amorphous C95H5 at 3.186 g/cm³ / r²SCAN+rVV10 (remark: a learned potential made the glass; the glass is under strong stress) / phonon contribution to the entropy at 300 K 0.391 k_B per atom / zero-point vibrational energy (ZPVE) 182 meV/atom
amorphous Al65Zr24Si11 oxide / r²SCAN+rVV10 (remark: a learned potential made the glass) / phonon contribution to the entropy at 300 K 1.78 k_B per atom / zero-point vibrational energy (ZPVE) 86.5 meV/atom
non-crystalline (ZrO<sub>2</sub>)<sub>0.86</sub>(BaO)<sub>0.14</sub> / r²SCAN+rVV10 (remark: a learned potential made the glass) / phonon contribution to the entropy at 300 K 2.44 k_B per atom / zero-point vibrational energy (ZPVE) 65.0 meV/atom
non-crystalline (SiO<sub>2</sub>)<sub>0.75</sub>(Al<sub>2</sub>O<sub>3</sub>)<sub>0.087</sub>(TiO<sub>2</sub>)<sub>0.163</sub> / r²SCAN+rVV10 (remark: a learned potential made the glass) / phonon contribution to the entropy at 300 K 1.77 k_B per atom / zero-point vibrational energy (ZPVE) 98.4 meV/atom
non-crystalline Ga<sub>20</sub>Ge<sub>44</sub>Se<sub>36</sub> / r²SCAN+rVV10 (remark: a learned potential made the glass) / phonon contribution to the entropy at 300 K 4.47 k_B per atom / zero-point vibrational energy (ZPVE) 28.9 meV/atom
non-crystalline Hf<sub>0.58</sub>Sr<sub>0.42</sub>O<sub>0.874</sub>N<sub>0.471</sub> / r²SCAN+rVV10 (remark: a learned potential made the glass) / phonon contribution to the entropy at 300 K 2.87 k_B per atom / zero-point vibrational energy (ZPVE) 59.1 meV/atom
non-crystalline Ge<sub>30</sub>Sb<sub>33</sub>S<sub>37</sub> / r²SCAN+rVV10 (remark: a learned potential made the glass) / phonon contribution to the entropy at 300 K 4.51 k_B per atom / zero-point vibrational energy (ZPVE) 30.9 meV/atom
non-crystalline Si<sub>0.9</sub>Y<sub>0.1</sub>O<sub>0.549</sub>N<sub>0.934</sub> / r²SCAN+rVV10 (remark: a learned potential made the glass) / phonon contribution to the entropy at 300 K 1.44 k_B per atom / zero-point vibrational energy (ZPVE) 105 meV/atom
non-crystalline (ZrO<sub>2</sub>)<sub>0.67</sub>(HfO<sub>2</sub>)<sub>0.33</sub> / r²SCAN+rVV10 (remark: a learned potential made the glass) / phonon contribution to the entropy at 300 K 2.31 k_B per atom / zero-point vibrational energy (ZPVE) 68.1 meV/atom
non-crystalline Al<sub>0.55</sub>Hf<sub>0.45</sub>O<sub>0.757</sub>N<sub>0.645</sub> / r²SCAN+rVV10 (remark: a learned potential made the glass) / phonon contribution to the entropy at 300 K 2.01 k_B per atom / zero-point vibrational energy (ZPVE) 80.3 meV/atom
non-crystalline (SiO<sub>2</sub>)<sub>0.658</sub>(Y<sub>2</sub>O<sub>3</sub>)<sub>0.201</sub>(B<sub>2</sub>O<sub>3</sub>)<sub>0.141</sub> / r²SCAN+rVV10 (remark: a learned potential made the glass) / phonon contribution to the entropy at 300 K 1.90 k_B per atom / zero-point vibrational energy (ZPVE) 97.0 meV/atom
amorphous Si53Mg39B8 oxynitride with 27% N / r²SCAN+rVV10 (remark: a learned potential made the glass) / phonon contribution to the entropy at 300 K 1.64 k_B per atom / zero-point vibrational energy (ZPVE) 98.0 meV/atom
non-crystalline (ZrO<sub>2</sub>)<sub>0.746</sub>(SiO<sub>2</sub>)<sub>0.218</sub>(Al<sub>2</sub>O<sub>3</sub>)<sub>0.036</sub> / r²SCAN+rVV10 (remark: a learned potential made the glass) / phonon contribution to the entropy at 300 K 2.09 k_B per atom / zero-point vibrational energy (ZPVE) 77.1 meV/atom
non-crystalline (SiO<sub>2</sub>)<sub>0.79</sub>(TiO<sub>2</sub>)<sub>0.21</sub> / r²SCAN+rVV10 (remark: a learned potential made the glass; the cells have voids) / phonon contribution to the entropy at 300 K 1.82 k_B per atom / zero-point vibrational energy (ZPVE) 98.8 meV/atom
non-crystalline Si<sub>0.62</sub>Mg<sub>0.17</sub>Y<sub>0.11</sub>Al<sub>0.1</sub>O<sub>0.593</sub>N<sub>0.755</sub> / r²SCAN+rVV10 (remark: a learned potential made the glass) / phonon contribution to the entropy at 300 K 1.60 k_B per atom / zero-point vibrational energy (ZPVE) 97.6 meV/atom
a-Fe<sub>80</sub>Si<sub>6</sub>B<sub>14</sub> / r2SCAN (remark: a learned potential made the glass) / phonon contribution to the entropy at 300 K 3.09 k_B per atom / zero-point vibrational energy (ZPVE) 46.6 meV/atom